{"compound": "BaAgW2O8", "space_group": "P-1", "method": "DFT (r2SCAN)", "effective mass of electrons at an angle of 2° to the crystallographic b axis [mₑ]": 1.4, "electron eff. mass (18° off the (100) normal) [mₑ]": 10}
{"compound": "hexagonal RbClF₂", "space_group": "P6₃/mmc", "method": "DFT (r2SCAN)", "me* (∥ ab) [mₑ]": 2.3, "effective electron mass in the c direction [mₑ]": 1.0}
{"compound": "monoclinic ErTmO₂Se", "space_group": "P2₁/m", "method": "DFT (r2SCAN)", "electron mass 16° off the c-axis [mₑ]": 0.49, "electron effective mass along [010] [mₑ]": 0.93, "electron eff. mass (16° off the (100) normal) [mₑ]": 1.2}
{"compound": "monoclinic ZnPdBr₆", "space_group": "C2/m", "method": "r²SCAN+rVV10", "electron effective mass me* at 12° from the (001) normal [mₑ]": 0.23, "electron effective mass along [010] [mₑ]": 0.30, "me* (12° from [100]) [mₑ]": 10}
{"compound": "monoclinic Tl₃Ba₂NpS₆", "space_group": "C2/m", "method": "r²SCAN+rVV10", "effective electron mass along c* [mₑ]": 4.1, "electron effective mass along [010] [mₑ]": 4.2, "electron m* (∥ a) [mₑ]": 18}
{"compound": "monoclinic K₄CrO₄(NO₃)₂", "space_group": "P2₁/c", "method": "DFT (r2SCAN)", "effective electron mass in the c direction [mₑ]": 26, "electron effective mass along [010] [mₑ]": 44}
{"compound": "monoclinic C₄H₄N₈", "space_group": "P2₁/c", "method": "r²SCAN+rVV10", "electron effective mass along [010] [mₑ]": 4.2, "me* (12° from [100]) [mₑ]": 4.9, "electron effective mass me* at 12° from the (001) normal [mₑ]": 16}
{"compound": "trigonal RbFePdF₆", "space_group": "P312", "method": "r²SCAN+U", "me* (∥ ab) [mₑ]": 18}